compound; space group; functional; result
TaNbW2S4Se4; P-6m2; GFN1-xTB (tight binding); "unit cell volume 208.9 Å³; number of formula units Z 1; volume per atom 17.41 Å³"
monoclinic PbSi₉; C2, #5; DFT (PBEsol); "unit cell volume 331.2 Å³; number of atoms in the cell 20"
Au2CdSiSe2Te2; C2; DFT (PBEsol); "volume of the conventional unit cell (Z = 2) 416.6 Å³; volume per atom 26.04 Å³"
c-boron phosphide; -; DFT (PBEsol); "unit cell volume 92.41 Å³; number of formula units Z 4"
tetragonal TaV₂Mo₅; I4/mmm, #139; PET-OMAD-S (machine-learned potential); "volume of the unit cell (Z = 2) 238.9 Å³; volume per atom 14.93 Å³"
trigonal Ra₃CdSi₂O₈; P-3m1, #164; DFT (r2SCAN); "cell volume V 222.2 Å³; number of formula units Z 1"
orthorhombic Ba₄YSbO₈; Cmmm, #65; MACE-MPA-0 (machine-learned potential); "unit-cell volume 496.2 Å³; number of formula units Z 2; volume per atom 17.72 Å³"
antiperovskite Sr₃NSb; -; GAM; "cell volume V (5 atoms) 147.6 Å³; volume per atom 29.52 Å³"
tetragonal TiNbSn₂As₂; P4mm, #99; DFT (PBEsol); "unit-cell volume 116.3 Å³; number of atoms in the cell 6"
rhombohedral Ti₂FeB₆; R-3m, #166; PET-OMat-S (machine-learned potential); cell volume (hexagonal axes, Z = 3) 224.1 Å³
CaTe; R-3m; HSE06+D3(BJ); "volume of the conventional unit cell (hexagonal axes) 475.6 Å³; number of atoms in the cell 12"
Hf4PdCu; P4/mmm; SevenNet-0 (machine-learned potential); "unit-cell volume 115.7 Å³; number of atoms in the cell 6"
rhombohedral BaSrTe₂; R-3m, #166; r²SCAN+rVV10; "volume of the unit cell (hexagonal axes) 480.2 Å³; number of formula units Z 3; volume per atom 40.02 Å³"
HgTlF6; P-1; BEEF-vdW; unit cell volume (8 atoms) 137.6 Å³
tetragonal Rb₂TeO₄ (rubidium tellurate); I4/mmm, #139; hybrid DFT (HSE06); "unit cell volume 227.3 Å³; number of formula units Z 2"
orthorhombic Sr₂ZrSnO₆; Pmm2, #25; DFT (PBEsol); "cell volume 137.9 Å³; number of atoms in the cell 10"
tetragonal Hf₂Cu₂SnSiP₂; P-4m2, #115; SevenNet-0 (machine-learned potential); "unit-cell volume 129.9 Å³; number of formula units Z 1"
tetragonal CsKRb₂Li₄Te₄; I4mm, #107; PET-OMAD-S (machine-learned potential); "volume of the conventional unit cell 756.7 Å³; number of formula units Z 2"
rhombohedral TaIrCoAl; R3m, #160; r²SCAN+rVV10; "cell volume (hexagonal axes, Z = 3) 170.5 Å³; volume per atom 14.21 Å³"
tetragonal La₂MnIr₃As₄; P-4m2, #115; DFT (PBEsol); "unit-cell volume 184.3 Å³; number of formula units Z 1; volume per atom 18.43 Å³"
cubic MgNbCo₂; Fm-3m, #225; LAK; "unit cell volume (Z = 4) 232.7 Å³; volume per atom 14.55 Å³"
SrPbSe2; R-3m; DFT (PBEsol); "volume of the unit cell (hexagonal axes, Z = 3) 350.9 Å³; volume per atom 29.24 Å³"
trigonal Ca₂Hf₇O₁₆; P-31c, #163; DFT (r2SCAN); "cell volume V 609.0 Å³; number of atoms in the cell 50"
orthorhombic Y₅Ge₂Sb₂; Cmce, #64; r²SCAN+rVV10; unit cell volume (Z = 4) 946.8 Å³
rhombohedral CoIrGe₂Si₂; R-3m, #166; DFT (r2SCAN); unit-cell volume (hexagonal axes, Z = 3) 267.1 Å³
orthorhombic Sr₂NiGe₃; Fmmm, #69; DFT (PBEsol); "cell volume V 1103 Å³; number of atoms in the cell 48"
tetragonal TaSiAs; P4/nmm, #129; DFT (PBEsol); "cell volume 95.09 Å³; number of atoms in the cell 6"
SrTaBiO6; P312; DFT (PBEsol); "volume of the conventional unit cell 137.2 Å³; number of atoms in the cell 9"
PbSnSeTe; R3m; DFT (PBE); "volume of the conventional unit cell (hexagonal axes) 375.1 Å³; number of atoms in the cell 12"
trigonal Ga₂BP₃; P3m1, #156; PET-OMAD-S (machine-learned potential); "volume of the unit cell 102.4 Å³; number of atoms in the cell 6"
trigonal ScGaSb₂; P3m1, #156; PET-OMAD-S+D3(BJ) (machine-learned potential); "conventional cell volume 241.5 Å³; number of formula units Z 2"
rhombohedral PtCdF₆; R-3, #148; DFT (r2SCAN); "unit-cell volume (hexagonal axes) 331.0 Å³; number of formula units Z 3"